DFT results

[r2SCAN] HfTa2N (space group I4/mmm): volume of the conventional unit cell (8 atoms) = 123.4 Å³, volume per atom = 15.42 Å³